First-principles data

According to vdW-DF-C09, Co₂Pt₂Cu₅ (Imm2) (remark: another spin order may be lower) has a total spin moment of 4.00 μB/formula unit.
At the r2SCAN level, KAl3Si2F18 (P-3m1) shows a total spin moment of 0.00 μB/formula unit.
At the PBE+U level, Ag₂CoMnO₄ (I4̄m2) (remark: another spin order may be lower) shows a total spin moment of 7.68 μB/formula unit.
According to PBE, LaO₂ (Pa3̄) has a total spin moment of 1.00 μB/formula unit.
According to MS2, MnZnC₂O₆ (R3̄) (remark: other calculations of this phase find no net moment) has a total spin moment of 5.0 μB/formula unit.
At the PBEsol level, Fe₂Pt₃AuNi₂ (Pmm2) (remark: another spin order may be lower) shows a total spin moment of 8.86 μB/formula unit.
According to r2SCAN, MnRuSi₂ (P2₁) (remark: other calculations of this phase find no net moment) has a total spin moment of 2.53 μB/formula unit.
According to r2SCAN, Zr₂Mo₃Al (P6₃/mmc) has a total spin moment of 0.00 μB/formula unit.
According to WC, TiAu2 (I4/mmm) has a total spin moment of 0.32 μB/formula unit.
At the r2SCAN level, Mo₂NiPt (Pmm2) shows a total spin moment of 0.3 μB/formula unit.
At the PBEsol level, MgMnCo2 (P4/mmm) (remark: another spin order may be lower) shows a total spin moment of 3.29 μB/formula unit.
At the r²SCAN+U level, Co3Hf2F15 (P2/m) shows a total spin moment of 0.00 μB/formula unit.
According to PBE, NiFe (R3̄m) has a total spin moment of 3.08 μB/formula unit.
According to r2SCAN, Ba2Fe2O5 (Cmcm) has a total spin moment of 0.00 μB/formula unit.
According to r2SCAN, Ag₂Ba₂MnO₂Se₂ (I4/mmm) has a total spin moment of 0.00 μB/formula unit.
According to HSE06, Sr2AuH3 (P-3m1) has a total spin moment of 0.00 μB/formula unit.
At the r²SCAN+rVV10 level, EuCu (Pnma) shows a total spin moment of 7.4 μB/formula unit.
According to r²SCAN+U, LiNiAmF₆ (P3̄1c) has a total spin moment of 4.00 μB/formula unit.
According to r²SCANh, Zn23SnMo8N32 (Cm) has a total spin moment of 0.00 μB/formula unit.
According to HSE03, FeCo₄Ni₇ (P1̄) has a total spin moment of 16.43 μB/formula unit.
At the r²SCAN+rVV10 level, AgHgAsO₄ (Fdd2) shows a total spin moment of 0.00 μB/formula unit.
At the PBE level, Co₂NiSn₂S₂ (C2/m) (remark: another spin order may be lower) shows a total spin moment of 1.63 μB/formula unit.
According to r2SCAN, InH₃ (R3̄c) has a total spin moment of 0.00 μB/formula unit.
According to r²SCAN+rVV10, CuGa₂RhS₅ (Pc) has a total spin moment of 0.00 μB/formula unit.